Computed values

| crystal | space group | case | method | mean isomer shift δ with respect to metallic iridium [mm/s] |
|---|---|---|---|---|
| Ba$_{2}$Ti$_{3}$Ir$_{4}$O$_{18}$ | P2$_{1}$/c, #14 | 193Ir Mössbauer spectrum | DFT (r2SCAN) | -0.09 |